First-principles data

We ran PBEsol+DMFT on Ru5Ir (space group P4/mmm) and found that its electronic heat capacity coefficient γ is 17.706 mJ/(mol K²).

When Cu(NO3)2 (space group P-1) is calculated with r2SCAN+rVV10, the isochoric heat capacity (50 K) is 26.1 J/(mol K), the isochoric heat capacity (100 K) is 65.7 J/(mol K), the isochoric heat capacity (200 K) is 109.8 J/(mol K), the isochoric heat capacity (298 K) is 136.8 J/(mol K), the isochoric heat capacity (600 K) is 184.5 J/(mol K) and the isochoric heat capacity (1000 K) is 207.0 J/(mol K).

We ran PBEsol+DMFT on Ni5GaSe2 (space group I4/mmm) ((001) biaxial strain, ε_∥ = -3%, ε_⊥ = 0) and found that its electronic heat capacity coefficient γ is 11.472 mJ/(mol K²).

We ran r2SCAN on VAl10 (space group Fd-3m) and found that its isochoric heat capacity (50 K) is 34 J/(mol K), its isochoric heat capacity (100 K) is 118 J/(mol K), its isochoric heat capacity (200 K) is 210 J/(mol K), its isochoric heat capacity (298 K) is 242 J/(mol K), its isochoric heat capacity (600 K) is 265 J/(mol K) and its isochoric heat capacity (1000 K) is 271 J/(mol K).

We ran PBEsol+DMFT on the (110) surface of Ni3InAl2 (space group P4/mmm) (4.1 Å film) and found that its electronic heat capacity coefficient γ is 14.988 mJ/(mol K²).

We ran r2SCAN on Ca2LaNbO6 (space group R3) and found that its isochoric heat capacity (50 K) is 31 J/(mol K), its isochoric heat capacity (100 K) is 86 J/(mol K), its isochoric heat capacity (200 K) is 165 J/(mol K), its isochoric heat capacity (298 K) is 202 J/(mol K), its isochoric heat capacity (600 K) is 235 J/(mol K) and its isochoric heat capacity (1000 K) is 244 J/(mol K).

When a (0 0 1) slab of Ta4NbC4 (space group I4/m) (4.4 Å slab) is calculated with PBEsol+DMFT, the electronic heat capacity coefficient γ is 11.763 mJ/(mol K²).

We ran r2SCAN on Ti3Mn2Al3 (space group Immm) and found that its energy above hull is 37 meV/atom, its cohesive energy is 4.26 eV/atom, its states at Fermi level is 0.60 per eV per atom, its unenhanced Sommerfeld coefficient is 11.36 mJ/(mol K²) and its density is 4.53 g/cm³.

We ran r2SCAN+rVV10 on Pt3Te8 (space group R-3) and found that its energy above hull is 84 meV/atom, its cohesive energy is 3.76 eV/atom, its states at Fermi level is 0.51 per eV per atom, its unenhanced Sommerfeld coefficient is 13.2 mJ/(mol K²), its density is 9.66 g/cm³ and its formation energy with spin-orbit coupling is -0.242 eV/atom.

We ran r2SCAN, quasi-harmonic to first order, at constant pressure, with the electrons' part, if any on MnCo6Al5 (space group Cmmm) and found that its heat capacity at constant pressure at 300 K by r2SCAN is 266 J/(mol K).

When CsLi2Sb (space group P-3m1) is calculated with r2SCAN+rVV10, harmonic, the ratio of the lowest phonon gap's upper edge to its lower (1 if there is no gap) by r2SCAN is 1.52, the zero-point energy by r2SCAN is 31.4 meV per atom and the vibrational entropy at 298 K by r2SCAN is 152.0 J/(mol K).

When Ba4PtI3 (space group P2/c) is calculated with r2SCAN+rVV10, the energy above hull is 3 meV/atom, the cohesive energy is 3.86 eV/atom, the states at Fermi level is 0.15 per eV per atom, the unenhanced Sommerfeld coefficient is 2.88 mJ/(mol K²), the density is 5.47 g/cm³ and the formation energy with spin-orbit coupling is -1.421 eV/atom.

We ran r2SCAN+rVV10 on SrEu2SbI3 (space group P4/mmm) and found that its energy above hull is 18 meV/atom, its cohesive energy is 3.68 eV/atom, its states at Fermi level is 0.013 per eV per atom, its unenhanced Sommerfeld coefficient is 0.21 mJ/(mol K²), its density is 5.27 g/cm³ and its formation energy with spin-orbit coupling is -1.678 eV/atom.

When Nb2PtSe6 (space group C2/m) is calculated with r2SCAN+rVV10, the energy above hull is 78 meV/atom, the cohesive energy is 4.73 eV/atom, the states at Fermi level is 0.34 per eV per atom, the unenhanced Sommerfeld coefficient is 7.29 mJ/(mol K²), the density is 7.09 g/cm³ and the formation energy with spin-orbit coupling is -0.740 eV/atom.

We ran PBEsol+DMFT on TiNb3C2 (space group P3m1) and found that its electronic heat capacity coefficient γ is 11.664 mJ/(mol K²).

When BaCu2O2 (space group I41/amd) is calculated with r2SCAN, the isochoric heat capacity (50 K) is 41.0 J/(mol K), the isochoric heat capacity (100 K) is 70.0 J/(mol K), the isochoric heat capacity (200 K) is 94.5 J/(mol K), the isochoric heat capacity (298 K) is 107.0 J/(mol K), the isochoric heat capacity (600 K) is 119.5 J/(mol K) and the isochoric heat capacity (1000 K) is 122.5 J/(mol K).

We ran PET-OMat, harmonic, on a structure that the potential relaxed and DFT didn't on La2CoTiS5 (space group Cmc21) and found that its ratio of the lowest phonon gap's upper edge to its lower (1 if there is no gap) by a learned potential is 1.07, its zero-point energy by a learned potential is 36.2 meV per atom and its vibrational entropy at 298 K by a learned potential is 274.5 J/(mol K).

We ran r2SCAN on PdCu14As (space group Amm2) and found that its energy above hull is 43 meV/atom, its cohesive energy is 3.85 eV/atom, its states at Fermi level is 0.36 per eV per atom, its unenhanced Sommerfeld coefficient is 13.4 mJ/(mol K²) and its density is 9.27 g/cm³.

We ran r2SCAN on Mo–W–B glass (54 at.% Mo, 6 at.% W and 40 at.% B) (remark: a learned potential made the glass) and found that its vibrational entropy at 300 K is 2.68 k_B per atom and its zero-point energy is 60.7 meV/atom.

When EuPdGe (space group P21/c) is calculated with r2SCAN, the energy above hull is 26 meV/atom, the cohesive energy is 4.22 eV/atom, the states at Fermi level is 0.50 per eV per atom, the unenhanced Sommerfeld coefficient is 3.57 mJ/(mol K²) and the density is 8.35 g/cm³.

When Ba2MnTiO6 (space group R-3m) is calculated with r2SCAN+U, the isochoric heat capacity (50 K) is 34 J/(mol K), the isochoric heat capacity (100 K) is 85 J/(mol K), the isochoric heat capacity (200 K) is 160 J/(mol K), the isochoric heat capacity (298 K) is 198 J/(mol K), the isochoric heat capacity (600 K) is 234 J/(mol K) and the isochoric heat capacity (1000 K) is 244 J/(mol K).

When Pt5GaAl2 (space group Pbam) is calculated with r2SCAN, the energy above hull is 21 meV/atom, the cohesive energy is 5.64 eV/atom, the states at Fermi level is 0.32 per eV per atom, the unenhanced Sommerfeld coefficient is 6.00 mJ/(mol K²), the density is 15.6 g/cm³ and the formation energy with spin-orbit coupling is -0.798 eV/atom.

When MgZr3PdPt2In2 (space group Amm2) is calculated with r2SCAN, the energy above hull is 21 meV/atom, the cohesive energy is 5.16 eV/atom, the states at Fermi level is 0.42 per eV per atom, the unenhanced Sommerfeld coefficient is 8.82 mJ/(mol K²), the density is 9.80 g/cm³ and the formation energy with spin-orbit coupling is -0.827 eV/atom.

We ran r2SCAN on LuRhSn (space group P-62m) and found that its energy above hull is 0.0 meV/atom, its cohesive energy is 5.27 eV/atom, its states at Fermi level is 0.53 per eV per atom, its unenhanced Sommerfeld coefficient is 3.78 mJ/(mol K²), its density is 10.97 g/cm³ and its formation energy with spin-orbit coupling is -0.923 eV/atom.